Computed values

As measured, SrTaNO2 (I4/mcm) has a band gap of 2.1 eV. SrTaNO2 in Ima2 was studied in evGW0@r2SCAN, where its calculated minimum direct band gap equals 1.890 eV.